{"compound": "monoclinic VAlAc2O6", "space_group": "C2/m", "method": "r2SCAN+U", "cell volume (Z = 2) [Å³]": 241.0}